We ran r2SCAN+rVV10 shifted to the HSE06 gap on La₃BSe₆ in Cmc2₁, no. 36 and found that its long-wavelength refractive index is 2.58, its optical permittivity ε_opt is 6.67, its refractive index at 589 nm is 2.81, its Δn (long-wavelength limit) is 0.070, its birefringence value (Δn) at λ = 589 nm is 0.108 and its direct absorption edge (α = 1 μm⁻¹) is 2.59 eV.
When Pb(OH)I in Pnma, no. 62 is calculated with r2SCAN shifted to the HSE06 gap + spin-orbit coupling, the long-wavelength refractive index is 2.37, the optical permittivity ε_opt is 5.63, the refractive index at 589 nm is 2.56, the Δn (long-wavelength limit) is 0.125, the birefringence value (Δn) at λ = 589 nm is 0.175 and the reciprocal dispersive power is 8.9.
We ran r2SCAN+rVV10 shifted to the HSE06 gap on GaBr2 in Pnna and found that its long-wavelength refractive index is 2.03, its optical permittivity ε_opt is 4.12, its refractive index at 589 nm is 2.10, its Δn (long-wavelength limit) is 0.040, its birefringence value (Δn) at λ = 589 nm is 0.044 and its reciprocal dispersive power is 19.
When C2H7CeO8S in P-1 is calculated with r2SCAN+rVV10 shifted to the HSE06 gap, the long-wavelength refractive index is 1.57, the optical permittivity ε_opt is 2.47, the refractive index at 589 nm is 1.58, the Δn (long-wavelength limit) is 0.055, the birefringence value (Δn) at λ = 589 nm is 0.057 and the reciprocal dispersive power is 93.
When Tb(SO₄)(OH) in P2₁/c, no. 14 is calculated with r2SCAN shifted to the HSE06 gap, the long-wavelength refractive index is 1.70, the optical permittivity ε_opt is 2.89, the refractive index at 589 nm is 1.72, the Δn (long-wavelength limit) is 0.015, the birefringence value (Δn) at λ = 589 nm is 0.015 and the reciprocal dispersive power is 73.
When MgVF6 in C2/m is calculated with r2SCAN+U shifted to the HSE06 gap, the long-wavelength refractive index is 1.52, the optical permittivity ε_opt is 2.31, the refractive index at 589 nm is 1.54, the Δn (long-wavelength limit) is 0.021, the birefringence value (Δn) at λ = 589 nm is 0.021 and the reciprocal dispersive power is 34.
When Cs₃TlV₂Cl₉ in C2/m, no. 12 is calculated with r2SCAN+U+rVV10 shifted to the HSE06 gap, the long-wavelength refractive index is 2.41, the optical permittivity ε_opt is 5.79, the refractive index at 589 nm is 1.81, the Δn (long-wavelength limit) is 1.355 and the birefringence value (Δn) at λ = 589 nm is 0.351.
We ran r2SCAN shifted to the HSE06 gap on Pb₂TmSbO₆ in C2/m, no. 12 and found that its long-wavelength refractive index is 2.25, its optical permittivity ε_opt is 5.08, its refractive index at 589 nm is 2.33, its Δn (long-wavelength limit) is 0.012, its birefringence value (Δn) at λ = 589 nm is 0.012 and its reciprocal dispersive power is 22.
When Cs₂CeSe₂I₂ in I4/mmm, no. 139 is calculated with r2SCAN+rVV10 shifted to the HSE06 gap, the long-wavelength refractive index is 2.35, the optical permittivity ε_opt is 5.52, the refractive index at 589 nm is 3.28, the Δn (long-wavelength limit) is 0.457, the birefringence value (Δn) at λ = 589 nm is 0.772 and the direct absorption edge (α = 1 μm⁻¹) is 1.09 eV.
When Ag3PdF7 in Cm is calculated with r2SCAN shifted to the HSE06 gap, the long-wavelength refractive index is 2.31, the optical permittivity ε_opt is 5.35, the refractive index at 589 nm is 3.47, the Δn (long-wavelength limit) is 0.595, the birefringence value (Δn) at λ = 589 nm is 1.913 and the direct absorption edge (α = 1 μm⁻¹) is 1.80 eV.
When SrPb(OH)₂Br₂ in Cm, no. 8 is calculated with r2SCAN shifted to the HSE06 gap + spin-orbit coupling, the long-wavelength refractive index is 1.96, the optical permittivity ε_opt is 3.84, the refractive index at 589 nm is 2.03, the Δn (long-wavelength limit) is 0.108, the birefringence value (Δn) at λ = 589 nm is 0.136 and the reciprocal dispersive power is 19.
We ran r2SCAN+rVV10 shifted to the HSE06 gap on RbKNa₂I₄ in P2/m, no. 10 and found that its long-wavelength refractive index is 1.78, its optical permittivity ε_opt is 3.17, its refractive index at 589 nm is 1.82, its Δn (long-wavelength limit) is 0.006, its birefringence value (Δn) at λ = 589 nm is 0.007 and its reciprocal dispersive power is 26.
We ran r2SCAN shifted to the HSE06 gap on NaBa₄Ga₂B₈O₁₈Br₃ in P4₂nm, no. 102 and found that its long-wavelength refractive index is 1.72, its optical permittivity ε_opt is 2.96, its refractive index at 589 nm is 1.74, its Δn (long-wavelength limit) is 0.015, its birefringence value (Δn) at λ = 589 nm is 0.016 and its reciprocal dispersive power is 52.
We ran r2SCAN+rVV10 shifted to the HSE06 gap on C₁₁H₂₁NO₄ in P2₁, no. 4 and found that its long-wavelength refractive index is 1.59, its optical permittivity ε_opt is 2.52, its refractive index at 589 nm is 1.60, its Δn (long-wavelength limit) is 0.027, its birefringence value (Δn) at λ = 589 nm is 0.029 and its reciprocal dispersive power is 67.
We ran r2SCAN shifted to the HSE06 gap on LiCmCl₄ in I4₁/a, no. 88 and found that its long-wavelength refractive index is 1.79, its optical permittivity ε_opt is 3.21, its refractive index at 589 nm is 1.82, its Δn (long-wavelength limit) is 0.016, its birefringence value (Δn) at λ = 589 nm is 0.017 and its reciprocal dispersive power is 48.
We ran r2SCAN+U shifted to the HSE06 gap on K₃CeU₂O₉ in P3m1, no. 156 and found that its long-wavelength refractive index is 2.03, its optical permittivity ε_opt is 4.11, its refractive index at 589 nm is 2.09, its Δn (long-wavelength limit) is 0.001, its birefringence value (Δn) at λ = 589 nm is 0.001 and its reciprocal dispersive power is 21.